DFT results

formula  symmetry  case  method  isochoric heat capacity Cv [MJ/(m³ K)]
CaGe(SO₄)₃  R3c  evaluated at temperature T = 300 K  r²SCAN  1.96
palladium(II) fluorosulfate  P-3  evaluated at temperature T = 300 K  r2SCAN+rVV10  2.03
GaNb₃(PO₄)₆  R3  evaluated at temperature T = 300 K  r²SCAN  1.91
Tm6ReO12  R-3  at 300 K  r²SCAN  2.57